We ran DFT (PBEsol) on Sr2ScO3H (I4mm) and found that its lowest optical phonon at the zone centre (negative if imaginary) is 52.55 cm⁻¹, its mean electronic relative permittivity is 4.160, its long-wavelength refractive index (mean over directions) is 2.040 and its birefringence (extraordinary less ordinary index) is -0.018.